First-principles data

the learned potential PET-MAD, at its own relaxed structure and not DFT's run on Cu11Sn14 [P-3] finished: volume after relaxation with a machine learning potential = 23.70 Å³/atom, formation energy ΔEf with structures relaxed and evaluated by a machine-learned interatomic potential = 0.120 eV/atom, ΔE_MLIP vs. competing phases (all phases MLIP-relaxed) = 120 meV per atom
the learned potential PET-MAD, at its own relaxed structure and not DFT's run on MoCu₂O₅ [#12] finished: volume after relaxation with a machine learning potential = 13.27 Å³/atom, formation energy ΔEf with structures relaxed and evaluated by a machine-learned interatomic potential = -1.343 eV/atom, ΔE_MLIP vs. competing phases (all phases MLIP-relaxed) = 45 meV per atom